Computed values

As measured, AlCu (body-centred orthorhombic) has a Young's modulus of 138 GPa. As measured, AlCu (body-centered orthorhombic) has a density of 5.13 g/cm³. At the r2SCAN level, AlCu (I4_1/amd) shows a shear modulus of 27.6 GPa, a Young's modulus of 77.1 GPa, a Poisson ratio of 0.40, a density of 5.70 g/cm³, a hydrostatic bulk modulus of 127 GPa and a universal anisotropy index of 1.4.
At the r2SCAN level, amorphous Co52B28Cr20 (remark: a learned potential made the glass) shows a density of 7.566 g/cm³, a mean coordination of 11.867, a mean bond length of 2.392 Å and a formation energy of 0.046 eV/atom.
According to r2SCAN, CuGeTa (Pnma) has an interband ε2 (0.5 eV) of 71, an interband ε2 (0.75 eV) of 52, an interband ε2 (1 eV) of 36, an interband ε2 (1.25 eV) of 29, an interband ε2 (1.5 eV) of 24 and an interband ε2 (2 eV) of 19.
According to PET-OMat-S (machine-learned potential), N5Ti4 (I4/m) has a volume of 10 Å³/atom.
According to r2SCAN+U, BaO6PuSc (P-31c) has an electrons per atom (filled shells, Pu 5f) of 4.7, a band centre from the valence band top (filled shells, Pu 5f) of -1.84 eV, an electrons per atom (filled shells, O 2p) of 4.7 and a band centre from the valence band top (filled shells, O 2p) of -2.00 eV.
According to r2SCAN+rVV10, a tetragonal Hf3Ge (110)/cubic Cu3NbS4 (110) junction (remark: this method failed a lab check: work of separation) has a work of separation of 2.85 J/m².
According to r2SCAN, Fe2Ta3V (P4/mmm) has a reflectance (450 nm) of 52 %, a reflectance (550 nm) of 58 %, a reflectance (633 nm) of 60 % and a reflectance (650 nm) of 60 %.
At the r2SCAN+rVV10 level, a rhombohedral Bi(01-12) slab (top layer Bi, then Bi) shows a tensile surface stress averaged over directions of -0.6 N/m.
At the r2SCAN level, PrCu2In (Fm-3m) shows a mean Bader basin volume (Pr) of 19.7 Å³, a mean Bader basin volume (Cu) of 17.7 Å³ and a mean Bader basin volume (In) of 22.7 Å³.
According to r2SCAN, BiCs2LaS4 (P2/m) (at the lattice parameters of Cs2LaBiSe4) has a mean distance to the nearest neighbour of 3.136 Å and a mean distance from the S site to its 3 nearest neighbours of 2.964 Å.
According to PBEsol, Ba2Zn4Si3Ge (Amm2) has an energy of formation of -0.4 eV/atom.
According to r2SCAN, Cu13Si2 (P-1) has a mean Bader charge (Cu) of -0.01 e and a mean Bader charge (Si) of 0.07 e.
At the r2SCAN level, CrMoN2 (P6_3/mmc) shows a log moment slope with log volume of 1.72 and a hydrostatic bulk modulus of 275 GPa.
According to PBEsol+SOC, gold replacing magnesium (Au_Mg) (site 2 of 2) in Mg2O6WZn (R3) (on 1 of 8 sublattice sites) has a net spin moment of the cell of 0.952 μB, a largest spin moment on one atom of 0.440 μB and a largest orbital moment on one atom, in size of 0.198 μB.
At the r2SCAN level, Cu3Pd12Zn (P4/mmm) shows a net moment of 0.0 μB/atom.
According to r2SCAN+rVV10, P6/mmm SrPd5(11-21) on Cmc21 Si2N2O(110) (remark: this method failed a lab check: work of separation) has a work of separation of 2.28 J/m².
At the r2SCAN level, CoZn2 (Cmcm) shows a states at the Fermi level of 0.24 per eV per atom.
According to r2SCAN with HSE06 band edges, N on O's site in breyite (CaSiO3) (P-1) (site 2i at 0.45 0.69 0.86, in the growth that favours it most) has a formation energy with Fermi level at valence band top (charge +3) of 0.63 eV, a formation energy with Fermi level at valence band top (charge +2) of 0.10 eV, a formation energy with Fermi level at valence band top (charge +1) of 0.88 eV, a formation energy with Fermi level at valence band top (charge 0) of 2.20 eV and a formation energy with Fermi level at valence band top (charge -1) of 4.73 eV.
According to r2SCAN, AlNi6 (R-3) has an energy of formation of -0.1 eV/atom.
At the r2SCAN+rVV10 level, CoFeLa2 (R3m) shows an interband ε2 (3 eV) of 15 and an interband ε2 (5 eV) of 5.5.
At the PET-OMat-S (machine-learned potential) level, a CuGaMn(10-10) slab (P-62m) (8.1 Å thick) shows a surface energy of 1.3 J/m2.
According to r2SCAN+rVV10, HfTe4 (P4/mcc) has a shear modulus of 25 GPa and a Young's modulus of 60 GPa.
At the r2SCAN level, Ba3In2O11Zn5 (F-43m) shows a highest polar longitudinal frequency of 596 cm-1.
According to r2SCAN+U, BaFe2HoO5 (Pmma) has a largest spin moment within a sphere without 4f moments of 3.73 μB.
According to r2SCAN, Na3CaOF3 (Pm-3m) has a net moment of 0.0 μB/atom.
At the HSE06 level, AgI2Rb3 (I4/mmm) shows a computed least direct gap of 2.25 eV, a computed band gap with spin-orbit coupling of 2.19 eV and a computed least direct gap with spin-orbit coupling of 2.24 eV.
According to LDA, Hf2S5SeTi (Cm) has a computed band gap of 0.3 eV.
According to r2SCAN, Ru(i) in amorphous indium-gallium-zinc-oxygen (14.3 at.% In, 14.3 at.% Ga, 14.3 at.% Zn and 57.1 at.% O) (site average, E_F = 0 at the VBM, chemical potential of Ru set to hcp bulk) (remark: the same calculation in HSE06 failed its lab check; a learned potential made the glass) has a formation energy (charge +3) of -1.71 eV, a formation energy (charge +2) of -0.51 eV and a formation energy (charge +1) of 1.63 eV.
According to r2SCAN, Sc2Mo4Ga3C3 (C2/c) has a volume of 14 Å³/atom.
According to HSE06, ordered ZnS0.5Se0.5 (P-4m2) (under 4.5 GPa) (remark: without LO-TO splitting) has a top optical phonon of 338 cm-1.
According to r2SCAN+rVV10, BaK2Se4U (P2/m) has a volume of 33 Å³/atom.
According to r2SCAN+rVV10, 2H-MoSe2 has a mean Bader basin volume (Mo) of 13.8 Å³ and a mean Bader basin volume (Se) of 24.1 Å³.